Computed values

[r2SCAN+rVV10] C8H10FeO4 (P-1, No. 2): vibrational contribution to the entropy at 50 K = 23 J/(mol K), vibrational contribution to the entropy at 100 K = 64 J/(mol K), vibrational contribution to the entropy at 200 K = 145 J/(mol K), vibrational contribution to the entropy at 298 K = 214 J/(mol K), vibrational contribution to the entropy at 600 K = 407 J/(mol K), vibrational contribution to the entropy at 1000 K = 610 J/(mol K)